Calculated properties

formula, symmetry, functional, result
KNbWO6, Ima2, r2SCAN meta-GGA, unit cell volume (36 atoms) 568.1 Å³
Gd2Pd2Sn, No. 127, PBE+U, unit cell volume (Z = 2) 229.4 Å³